First-principles data

| Formula | Symmetry | Case | Method | Remark | Lowest stable charge state q_min [e] |
|---|---|---|---|---|---|
| ZnO | - | silicon–tin complex (Si_Zn–Sn_Zn) | DFT-HSE06 | shallow levels aren't counted | 2 |
| 4H-SiC | P63mc | Sc on Si's site next to a vacancy of Si | DFT-HSE06 | Sc_Si–v_Si(-4) may not be converged; Sc_Si–v_Si can rearrange into a lower defect; shallow levels aren't counted | -4 |
| β-Ga₂O₃ | - | nitrogen–titanium complex (N_O–Ti_Ga) | DFT-HSE06 | shallow levels aren't counted | 0 |
| theta-Al₂O₃ | - | gallium–vacancy complex (Ga_Al–V_O) | DFT-HSE06 | shallow levels aren't counted | -2 |